DFT results

With MACE-MPA-0+D3(BJ) (machine-learned potential), we obtain for monoclinic CdHgS<sub>2</sub> in Cm, monoclinic a conventional cell volume of 617.2 Å³, a number of formula units Z of 6 and a volume per atom of 25.72 Å³. With r2SCAN, we obtain for orthorhombic La<sub>2</sub>Mg<sub>5</sub>Ag<sub>3</sub> in Cmc2<sub>1</sub>, orthorhombic a conventional cell volume (40 atoms) of 962.8 Å³. With TM, we obtain for Ta3Pt in Pm-3n a conventional cell volume of 136.5 Å³ and a number of atoms in the cell of 8. Calculations on rhombohedral Li<sub>5</sub>N in R-3m, rhombohedral with r2SCAN yield a conventional cell volume (hexagonal axes, 18 atoms) of 290.9 Å³. Calculations on rhombohedral ZnPbCl<sub>6</sub> in R-3, rhombohedral with PBE yield a conventional cell volume (hexagonal axes, 24 atoms) of 619.6 Å³. Calculations on monoclinic VNi<sub>4</sub>Al in C2/m, monoclinic with r2SCAN yield a conventional cell volume (Z = 2) of 134.4 Å³. Calculations on orthorhombic KTaO<sub>3</sub> (potassium tantalate) in Cmcm, orthorhombic with MACE-MPA-0 (machine-learned potential) yield a conventional cell volume (Z = 4) of 410.6 Å³. Calculations on orthorhombic CoBiTe in Pmn2<sub>1</sub>, orthorhombic with SevenNet-0 (machine-learned potential) (remark: doubtful: it relaxed to a cell whose proportions differ from the given one's by over 8%) yield a conventional cell volume (6 atoms) of 135.6 Å³. Calculations on 2H-MoS2 in P63/mmc with r2SCAN+D4 yield a conventional cell volume of 109.0 Å³, a number of atoms in the cell of 6 and a volume per atom of 18.16 Å³. Calculations on SrIn2P2 in P63/mmc with PBE yield a conventional cell volume of 269.6 Å³ and a number of formula units Z of 2. With r2SCAN+rVV10, we obtain for alpha-hafnium nitride iodide a conventional cell volume of 142.4 Å³ and a number of formula units Z of 2. Calculations on rock-salt boron phosphide with PBEsol yield a conventional cell volume (8 atoms) of 78.98 Å³. Calculations on cubic Hf<sub>2</sub>Pt<sub>6</sub>B in Fm-3m, cubic with SevenNet-l3i5 (machine-learned potential) yield a conventional cell volume (Z = 4) of 561.8 Å³. Calculations on orthorhombic In<sub>2</sub>AlPAs<sub>2</sub> in Imm2, orthorhombic with r2SCAN yield a conventional cell volume (Z = 2) of 305.8 Å³ and a volume per atom of 25.48 Å³. Calculations on trigonal RaMgPH in P3m1, trigonal with PBEsol yield a conventional cell volume (Z = 1) of 87.41 Å³ and a volume per atom of 21.85 Å³. With r2SCAN+SOC, we obtain for trigonal MoVN in P3m1, trigonal a conventional cell volume (3 atoms) of 34.15 Å³. Calculations on orthorhombic Hf<sub>3</sub>Co<sub>2</sub>Pd<sub>2</sub>Si<sub>5</sub> in Pmm2, orthorhombic with PBEsol yield a conventional cell volume of 193.5 Å³ and a number of formula units Z of 1. Calculations on ordered Hf<sub>0.5</sub>Zr<sub>0.5</sub>O<sub>2</sub> in R-3m, rhombohedral with r2SCAN yield a conventional cell volume (hexagonal axes, 36 atoms) of 389.3 Å³. With PET-OMat-S (machine-learned potential), we obtain for orthorhombic WMoIrCoCu<sub>4</sub> in Amm2, orthorhombic a conventional cell volume of 211.1 Å³, a number of atoms in the cell of 16 and a volume per atom of 13.19 Å³. Calculations on trigonal KLiZnO<sub>2</sub> in P3m1, trigonal with PBEsol yield a conventional cell volume (Z = 1) of 62.57 Å³. With PBEsol, we obtain for rhombohedral BiGaO<sub>3</sub> in R3c, rhombohedral a conventional cell volume (hexagonal axes, Z = 6) of 361.5 Å³. Calculations on GaAl2As3 in Imm2 with PBEsol yield a conventional cell volume of 274.3 Å³, a number of atoms in the cell of 12 and a volume per atom of 22.86 Å³. With r2SCAN, we obtain for monoclinic ordered W<sub>0.25</sub>Mo<sub>0.75</sub>O<sub>3</sub> in Pm, monoclinic a conventional cell volume (16 atoms) of 220.6 Å³. With r2SCANh+SOC, we obtain for orthorhombic Na<sub>3</sub>AsS<sub>4</sub> (sodium thioarsenate) in Pmn2<sub>1</sub>, orthorhombic a conventional cell volume of 430.9 Å³ and a number of formula units Z of 2. Calculations on rhombohedral ordered Bi<sub>2</sub>Te<sub>1.5</sub>Se<sub>1.5</sub> in R-3m, rhombohedral with r2SCAN+rVV10 yield a conventional cell volume (hexagonal axes, 60 atoms) of 2102 Å³. With optB88-vdW, we obtain for tetragonal Cs<sub>2</sub>TeCl<sub>4</sub>Br<sub>2</sub> in I4/mmm, tetragonal a conventional cell volume of 604.6 Å³, a number of formula units Z of 2 and a volume per atom of 33.59 Å³. Calculations on monoclinic PtTa<sub>2</sub>S<sub>6</sub> in C2/m, monoclinic with rev-vdW-DF2 yield a conventional cell volume (18 atoms) of 348.8 Å³. With r2SCAN, we obtain for CaYIr4B4 in F222 a conventional cell volume of 584.0 Å³ and a number of atoms in the cell of 40. Calculations on trigonal ordered Cs<sub>0.5</sub>K<sub>2.5</sub>Bi in P3m1, trigonal with PBEsol yield a conventional cell volume of 368.6 Å³ and a number of atoms in the cell of 8. With r2SCAN+D4, we obtain for rhombohedral Bi<sub>2</sub>SSe<sub>2</sub> in R-3m, rhombohedral a conventional cell volume (hexagonal axes) of 423.7 Å³ and a number of atoms in the cell of 15. With r2SCAN, we obtain for c-boron nitride a conventional cell volume of 47.17 Å³, a number of formula units Z of 4 and a volume per atom of 5.896 Å³. Calculations on cubic Tb<sub>4</sub>NiGa<sub>6</sub>Ge<sub>6</sub> in Im-3m, cubic with PBE yield a conventional cell volume of 653.5 Å³, a number of formula units Z of 2 and a volume per atom of 19.22 Å³.